Calculated properties

D022 niobium trialuminide (NbAl3) by r2SCAN meta-GGA -> vibrational entropy (50 K) 2.0 J/(mol K), vibrational entropy (100 K) 16.0 J/(mol K), vibrational entropy (200 K) 54.8 J/(mol K), vibrational entropy (298 K) 87.2 J/(mol K), vibrational entropy (600 K) 151.6 J/(mol K), vibrational entropy (1000 K) 201.6 J/(mol K)
IrCo2 (space group C2/m) by PBEsol+DMFT -> electronic heat capacity coefficient γ 38.52 mJ/(mol K²)
Y2O2Te (space group I4/mmm) by PET-OMAD-S (machine-learned potential) -> lowest optical phonon at the zone centre (negative if imaginary) 46.70 cm⁻¹, mean linear thermal expansion coefficient at 300 K 21.82 10⁻⁶/K, thermal expansion coefficient across the c axis at 300 K 2.924 10⁻⁶/K, thermal expansion coefficient along the c axis at 300 K 59.60 10⁻⁶/K, mean Grüneisen parameter at 300 K 2.658, heat capacity at constant pressure at 300 K 112.35 J/(mol K)
Y2Ir3PdGa4 (space group P-4m2) by r2SCAN meta-GGA -> energy above hull 21 meV/atom, cohesive energy 5.32 eV/atom, states at Fermi level 0.46 per eV per atom, unenhanced Sommerfeld coefficient 10.9 mJ/(mol K²), density 10.55 g/cm³, formation energy with spin-orbit coupling -0.806 eV/atom
RhPt6Cu2 (space group P4_2/mnm) by r2SCAN meta-GGA -> energy above hull 44 meV/atom, cohesive energy 5.34 eV/atom, states at Fermi level 1.05 per eV per atom, unenhanced Sommerfeld coefficient 22.41 mJ/(mol K²), density 17.98 g/cm³, formation energy with spin-orbit coupling -0.077 eV/atom
Gd5In3O (space group I4/mcm) by r2SCAN meta-GGA -> energy above hull 0.0 meV/atom, cohesive energy 4.48 eV/atom, states at Fermi level 0.59 per eV per atom, unenhanced Sommerfeld coefficient 12.60 mJ/(mol K²), density 7.85 g/cm³
Ga4Al2Bi (space group C2/m) by r2SCAN meta-GGA -> energy above hull 171 meV/atom, cohesive energy 2.81 eV/atom, states at Fermi level 0.38 per eV per atom, unenhanced Sommerfeld coefficient 6.37 mJ/(mol K²), density 6.48 g/cm³, formation energy with spin-orbit coupling 0.169 eV/atom
Cu7Ag (space group P4/mmm) by r2SCAN meta-GGA -> isochoric heat capacity (50 K) 54.4 J/(mol K), isochoric heat capacity (100 K) 130.4 J/(mol K), isochoric heat capacity (200 K) 177.6 J/(mol K), isochoric heat capacity (298 K) 188.8 J/(mol K), isochoric heat capacity (600 K) 196.8 J/(mol K), isochoric heat capacity (1000 K) 198.4 J/(mol K)
Rh5AuIn4 (space group P4/mmm) by r2SCAN meta-GGA -> energy above hull 38 meV/atom, cohesive energy 4.41 eV/atom, states at Fermi level 0.38 per eV per atom, unenhanced Sommerfeld coefficient 9.0 mJ/(mol K²), density 11.92 g/cm³, formation energy with spin-orbit coupling -0.390 eV/atom
Co2Ni9As (space group P4/mmm), (001) biaxial strain, ε = -1.6% by PBEsol+DMFT -> electronic heat capacity coefficient γ 232.1 mJ/(mol K²)
2H-niobium disulphide (NbS2) (space group P6_3/mmc) by PBEsol+DMFT -> electronic heat capacity coefficient γ 7.725 mJ/(mol K²); vs experimental value: Sommerfeld coefficient 18 mJ/(mol K²) (2H, approximate value)
Cu3Mn3Se8 (space group R-3m) by r2SCAN meta-GGA -> energy above hull 27 meV/atom, cohesive energy 3.48 eV/atom, states at Fermi level 0.58 per eV per atom, unenhanced Sommerfeld coefficient 19.2 mJ/(mol K²), density 5.86 g/cm³
Cu5NiSb2 (space group I4/mmm) by PBEsol+DMFT -> electronic heat capacity coefficient γ 8.984 mJ/(mol K²)
Y2Ti4Ga3C3 (space group C2/c) by r2SCAN meta-GGA -> energy above hull 58 meV/atom, cohesive energy 5.69 eV/atom, states at Fermi level 0.35 per eV per atom, unenhanced Sommerfeld coefficient 9.8 mJ/(mol K²), density 5.62 g/cm³
a-Co–P (90 at.% Co and 10 at.% P) by r2SCAN meta-GGA (remark: a learned potential made the glass; some cells are partly ordered) -> vibrational entropy at 300 K 3.50 k_B per atom, zero-point energy 38.0 meV/atom
NiCoGe (space group I4mm) by PBEsol+DMFT -> electronic heat capacity coefficient γ 7.098 mJ/(mol K²)
Nb2CuCS2 (space group P3m1), (11-20) biaxial strain, ε = -0.5% by PBEsol+DMFT -> electronic heat capacity coefficient γ 4.464 mJ/(mol K²)
Ba2YbInSe5 (space group Cmc2_1) by r²SCAN+rVV10 -> energy above hull 0.0 meV/atom, cohesive energy 4.38 eV/atom, states at Fermi level 0.17 per eV per atom, unenhanced Sommerfeld coefficient 3.60 mJ/(mol K²), density 6.00 g/cm³, formation energy with spin-orbit coupling -1.844 eV/atom
BaMg2Rh (space group Cmcm) by r2SCAN meta-GGA -> energy above hull 26 meV/atom, cohesive energy 3.03 eV/atom, states at Fermi level 0.60 per eV per atom, unenhanced Sommerfeld coefficient 5.64 mJ/(mol K²), density 4.55 g/cm³
BaAu5In (space group I-4m2) by r2SCAN meta-GGA -> energy above hull 21 meV/atom, cohesive energy 3.55 eV/atom, states at Fermi level 0.25 per eV per atom, unenhanced Sommerfeld coefficient 4.20 mJ/(mol K²), density 13.57 g/cm³, formation energy with spin-orbit coupling -0.459 eV/atom
Sc2ZnAs (space group Amm2) by r2SCAN meta-GGA -> energy above hull 102 meV/atom, cohesive energy 4.00 eV/atom, states at Fermi level 0.60 per eV per atom, unenhanced Sommerfeld coefficient 5.68 mJ/(mol K²), density 5.04 g/cm³
non-crystalline silicon barium boron oxynitride (Ba/(Si+Ba+B) = 0.35, B/(Si+Ba+B) = 0.27, N/(N+O) = 0.19) by r²SCAN+rVV10 (remark: a learned potential made the glass) -> vibrational entropy at 300 K 2.31 k_B per atom, zero-point energy 92.8 meV/atom
Y2MgPd3 (space group P-3m1) by r2SCAN meta-GGA -> energy above hull 31 meV/atom, cohesive energy 4.53 eV/atom, states at Fermi level 0.48 per eV per atom, unenhanced Sommerfeld coefficient 6.84 mJ/(mol K²), density 7.28 g/cm³
Hf2Ru (space group I4/mmm) by PBEsol+DMFT -> electronic heat capacity coefficient γ 6.846 mJ/(mol K²)
Au3In2 with Zn on 5 of 12 Au sites and Ga on 4 of 8 In sites by r2SCAN meta-GGA (remark: it fails the test of stability) -> volume change on forming from the elements 2.95 %, heat of formation -0.169 eV/atom, energy above competing phases 0.073 eV/atom
Y3Cu2Ga7 (space group Cmmm) by r2SCAN meta-GGA -> energy above hull 47 meV/atom, cohesive energy 3.91 eV/atom, states at Fermi level 0.38 per eV per atom, unenhanced Sommerfeld coefficient 10.8 mJ/(mol K²), density 6.57 g/cm³
C4H11GaN2S2 (space group P21/c) by r²SCAN+rVV10 -> vibrational entropy (50 K) 28 J/(mol K), vibrational entropy (100 K) 72 J/(mol K), vibrational entropy (200 K) 148 J/(mol K), vibrational entropy (298 K) 212 J/(mol K), vibrational entropy (600 K) 372 J/(mol K), vibrational entropy (1000 K) 544 J/(mol K)
Zr2Rh6B (space group Fm-3m) by r²SCAN, quasi-harmonic to first order, at constant pressure, with the electrons' part, if any -> heat capacity at constant pressure at 300 K by r2SCAN 208.8 J/(mol K)
HfZr4C4 (space group I4/m) by first-order quasi-harmonic phonons in HSE06 (with r²SCAN's k-mesh correction) -> mean linear thermal expansion at 300 K by HSE06 5.2 10⁻⁶/K, mean linear thermal expansion from 300 to 1000 K by HSE06 6.2 10⁻⁶/K, mean Grüneisen parameter at 300 K by HSE06 1.34, thermal pressure coefficient at 300 K by HSE06 3.01 MPa/K, Reuss bulk modulus at 300 K by HSE06 191.5 GPa, heat capacity at constant pressure at 300 K by HSE06 176.4 J/(mol K)
Tb2Te4O11 (space group C2/c) by r2SCAN meta-GGA -> isochoric heat capacity (50 K) 73 J/(mol K), isochoric heat capacity (100 K) 167 J/(mol K), isochoric heat capacity (200 K) 277 J/(mol K), isochoric heat capacity (298 K) 335 J/(mol K), isochoric heat capacity (600 K) 394 J/(mol K), isochoric heat capacity (1000 K) 413 J/(mol K)
Al4C2SeS (space group I-4) by r2SCAN meta-GGA -> isochoric heat capacity (50 K) 14.4 J/(mol K), isochoric heat capacity (100 K) 55.2 J/(mol K), isochoric heat capacity (200 K) 116.8 J/(mol K), isochoric heat capacity (298 K) 148.8 J/(mol K), isochoric heat capacity (600 K) 183.2 J/(mol K), isochoric heat capacity (1000 K) 193.6 J/(mol K)
LaPdAl (space group Pnma) by r2SCAN meta-GGA -> energy above hull 0.0 meV/atom, cohesive energy 4.71 eV/atom, states at Fermi level 0.30 per eV per atom, unenhanced Sommerfeld coefficient 2.16 mJ/(mol K²), density 6.85 g/cm³